First-principles data

DFT-r2SCAN gives a random alloy of Si0.867Ir0.133C (space group F-43m) a formation enthalpy of -0.05 eV per atom.